DFT results

Task: estimate the HSE06 + SOC result for holes in BiInO3 (space group Pna21).
Answer: Seebeck coefficient at 900 K (doping 1e+18 per cm³) 840 μV/K, Seebeck coefficient at 900 K (doping 1e+19 per cm³) 642 μV/K, Seebeck coefficient at 900 K (doping 1e+20 per cm³) 443 μV/K and Seebeck coefficient at 900 K (doping 1e+21 per cm³) 243 μV/K

Q: What does HSE06 + SOC give for electrons in Zn2SnF6 (space group P-31m)?
A: The Seebeck coefficient at 900 K (doping 1e+18 per cm³) is -566 μV/K, the Seebeck coefficient at 900 K (doping 1e+19 per cm³) is -370 μV/K, the Seebeck coefficient at 900 K (doping 1e+20 per cm³) is -186 μV/K and the Seebeck coefficient at 900 K (doping 1e+21 per cm³) is -88 μV/K.

Task: estimate the r2SCAN + SOC result for electrons in Ba3In2WO9 (space group P-3m1).
Answer: Seebeck coefficient at 900 K (doping 1e+18 per cm³) -813 μV/K, Seebeck coefficient at 900 K (doping 1e+19 per cm³) -615 μV/K, Seebeck coefficient at 900 K (doping 1e+20 per cm³) -416 μV/K and Seebeck coefficient at 900 K (doping 1e+21 per cm³) -213 μV/K

Q: What does r2SCAN + SOC give for electrons in Li5SbO5 (space group C2/m)?
A: The Seebeck coefficient at 900 K (doping 1e+18 per cm³) is -564 μV/K, the Seebeck coefficient at 900 K (doping 1e+19 per cm³) is -367 μV/K and the Seebeck coefficient at 900 K (doping 1e+20 per cm³) is -181 μV/K.

Q: What does HSE06 + SOC give for holes in skutterudite iridium triphosphide?
A: The Seebeck coefficient at 900 K (doping 1e+18 per cm³) is 349 μV/K, the Seebeck coefficient at 900 K (doping 1e+19 per cm³) is 222 μV/K and the Seebeck coefficient at 900 K (doping 1e+20 per cm³) is 80 μV/K.

Q: What does HSE06 + SOC give for holes in magnesium telluromolybdate (space group P21212)?
A: The Seebeck coefficient at 900 K (doping 1e+18 per cm³) is 849 μV/K, the Seebeck coefficient at 900 K (doping 1e+19 per cm³) is 651 μV/K, the Seebeck coefficient at 900 K (doping 1e+20 per cm³) is 452 μV/K and the Seebeck coefficient at 900 K (doping 1e+21 per cm³) is 252 μV/K.

Q: What does HSE06 + SOC give for electrons in rubidium hydrosulfide (space group P21/m)?
A: The Seebeck coefficient at 900 K (doping 1e+18 per cm³) is -518 μV/K, the Seebeck coefficient at 900 K (doping 1e+19 per cm³) is -322 μV/K and the Seebeck coefficient at 900 K (doping 1e+20 per cm³) is -146 μV/K.

Task: estimate the HSE06 + SOC result for electrons in ZnInAlTeSe3 (space group P1).
Answer: Seebeck coefficient at 900 K (doping 1e+18 per cm³) -448 μV/K, Seebeck coefficient at 900 K (doping 1e+19 per cm³) -260 μV/K and Seebeck coefficient at 900 K (doping 1e+20 per cm³) -137 μV/K